crystal  symmetry  functional  result
ruthenium boride (Ru2B3)  P63/mmc  DFT (r2SCAN)  interband ε2 (3 eV) 19; interband ε2 (5 eV) 11
Ca-Au-Zn-Al compound CaAu2ZnAl2  P-3m1  DFT (r2SCAN)  interband ε2 (0.5 eV) 50; interband ε2 (0.75 eV) 33; interband ε2 (1 eV) 16; interband ε2 (1.25 eV) 19; interband ε2 (1.5 eV) 17; interband ε2 (2 eV) 24
Ag-Zn-Al compound Ag3Zn4Al4  P-1  DFT (r2SCAN)  interband ε2 (3 eV) 12; interband ε2 (5 eV) 2.5
Sc-Ni-Rh-Zn compound ScNiRhZn  F-43m  DFT (r2SCAN)  interband ε2 (0.5 eV) 71; interband ε2 (0.75 eV) 50; interband ε2 (1 eV) 44; interband ε2 (1.25 eV) 32; interband ε2 (1.5 eV) 21; interband ε2 (2 eV) 15